* a-(In2O3)0.802(SiO2)0.198: r2SCAN+rVV10 (remark: a learned potential made the glass) site-averaged In Born charge 3.25 e, site-averaged O Born charge -2.10 e, site-averaged Si Born charge 3.24 e
* amorphous Al85Si15 oxynitride with 50% N: r2SCAN+rVV10 (remark: a learned potential made the glass) site-averaged Al Born charge 2.71 e, site-averaged N Born charge -2.34 e, site-averaged O Born charge -2.04 e, site-averaged Si Born charge 3.06 e
* amorphous Zn58Sn31Mg11 oxide: r2SCAN+rVV10 (remark: a learned potential made the glass) site-averaged Mg Born charge 2.09 e, site-averaged O Born charge -2.05 e, site-averaged Sn Born charge 3.92 e, site-averaged Zn Born charge 2.13 e
* amorphous Ge37Si18Se45: r2SCAN+rVV10 (remark: a learned potential made the glass) site-averaged Ge Born charge 1.01 e, site-averaged Se Born charge -1.64 e, site-averaged Si Born charge 1.99 e
* amorphous Zn29Sn28Zr22Al21 oxide: r2SCAN+rVV10 (remark: a learned potential made the glass) site-averaged Al Born charge 2.93 e, site-averaged O Born charge -2.15 e, site-averaged Sn Born charge 4.04 e, site-averaged Zn Born charge 2.18 e, site-averaged Zr Born charge 4.92 e
* a-(Al2O3)0.342(SiO2)0.389(CaO)0.268: r2SCAN+rVV10 (remark: a learned potential made the glass) site-averaged Al Born charge 2.63 e, site-averaged Ca Born charge 2.37 e, site-averaged O Born charge -1.75 e, site-averaged Si Born charge 3.08 e
* a-(TiO2)0.779(Ta2O5)0.163(PbO)0.058: r2SCAN+rVV10 (remark: a learned potential made the glass) site-averaged O Born charge -2.63 e, site-averaged Pb Born charge 3.36 e, site-averaged Ta Born charge 6.47 e, site-averaged Ti Born charge 5.24 e
* amorphous Si75B25 oxynitride with 51% N: r2SCAN+rVV10 (remark: a learned potential made the glass) site-averaged B Born charge 2.08 e, site-averaged N Born charge -2.11 e, site-averaged O Born charge -1.81 e, site-averaged Si Born charge 3.24 e
* a-(Ga2O3)0.299(ZnO)0.481(WO3)0.221: r2SCAN+rVV10 (remark: a learned potential made the glass) site-averaged Ga Born charge 3.00 e, site-averaged O Born charge -1.95 e, site-averaged W Born charge 5.26 e, site-averaged Zn Born charge 2.22 e
* a-(HfO2)0.5(WO3)0.27(BaO)0.23: r2SCAN+rVV10 (remark: a learned potential made the glass) site-averaged Ba Born charge 2.91 e, site-averaged Hf Born charge 4.77 e, site-averaged O Born charge -2.15 e, site-averaged W Born charge 4.94 e
* a-(Ta2O5)0.622(MgO)0.319(Al2O3)0.059: r2SCAN+rVV10 (remark: a learned potential made the glass) site-averaged Al Born charge 3.31 e, site-averaged Mg Born charge 2.27 e, site-averaged O Born charge -2.36 e, site-averaged Ta Born charge 5.95 e
* a-(ZnO)0.727(GeO2)0.203(In2O3)0.07: r2SCAN+rVV10 (remark: a learned potential made the glass) site-averaged Ge Born charge 3.34 e, site-averaged In Born charge 3.19 e, site-averaged O Born charge -1.98 e, site-averaged Zn Born charge 2.11 e
* a-(SnO2)0.494(Ga2O3)0.169(In2O3)0.13(ZnO)0.208: r2SCAN+rVV10 (remark: a learned potential made the glass) site-averaged Ga Born charge 3.02 e, site-averaged In Born charge 3.32 e, site-averaged O Born charge -2.08 e, site-averaged Sn Born charge 4.04 e, site-averaged Zn Born charge 2.24 e
* a-(SiO2)0.63(MgO)0.37: r2SCAN+rVV10 (remark: a learned potential made the glass) site-averaged Mg Born charge 2.03 e, site-averaged O Born charge -1.66 e, site-averaged Si Born charge 3.11 e
* a-(HfO2)0.5(ZrO2)0.364(Al2O3)0.091(Ta2O5)0.045: r2SCAN+rVV10 (remark: a learned potential made the glass) site-averaged Al Born charge 3.09 e, site-averaged Hf Born charge 4.96 e, site-averaged O Born charge -2.43 e, site-averaged Ta Born charge 5.93 e, site-averaged Zr Born charge 5.05 e
* a-(Sc2O3)0.325(ZrO2)0.397(HfO2)0.278: r2SCAN+rVV10 (remark: a learned potential made the glass) site-averaged Hf Born charge 4.96 e, site-averaged O Born charge -2.52 e, site-averaged Sc Born charge 3.82 e, site-averaged Zr Born charge 5.03 e
* a-(Ga2O3)0.25(SnO2)0.45(ZnO)0.3: r2SCAN+rVV10 (remark: a learned potential made the glass) site-averaged Ga Born charge 3.02 e, site-averaged O Born charge -2.04 e, site-averaged Sn Born charge 4.00 e, site-averaged Zn Born charge 2.20 e
* amorphous Zn49Ge22Hf17Sn12 oxide: r2SCAN+rVV10 (remark: a learned potential made the glass) site-averaged Ge Born charge 3.51 e, site-averaged Hf Born charge 4.80 e, site-averaged O Born charge -2.09 e, site-averaged Sn Born charge 4.00 e, site-averaged Zn Born charge 2.21 e
* a-Ge26Te5Se69: r2SCAN+rVV10 (remark: a learned potential made the glass) site-averaged Ge Born charge 2.34 e, site-averaged Se Born charge -0.93 e, site-averaged Te Born charge 0.69 e
* a-Mg0.5Si0.5O0.75N0.5: r2SCAN+rVV10 (remark: a learned potential made the glass) site-averaged Mg Born charge 2.03 e, site-averaged N Born charge -2.22 e, site-averaged O Born charge -1.89 e, site-averaged Si Born charge 3.01 e
* a-In17Sb12Te63Se8: r2SCAN+rVV10 (remark: a learned potential made the glass) site-averaged In Born charge 3.10 e, site-averaged Sb Born charge 3.56 e, site-averaged Se Born charge -2.72 e, site-averaged Te Born charge -1.16 e